r²SCAN+rVV10 predicts that K3Na2I5 (space group Immm) has a crystal density of 3.40 g/cm³, an energy above the convex hull of competing phases of 13 meV/atom and a cohesive energy of the solid of 2.82 eV atom⁻¹.

DFT-r2SCAN predicts that BaTa2S4 (space group Pmc21) has a crystal density of 6.72 g/cm³ and a cohesive energy of the solid of 5.84 eV atom⁻¹.